First-principles data

When Ba2In7Ge (P-4m2) is calculated with r2SCAN, the volume is 29.7 Å³ per atom.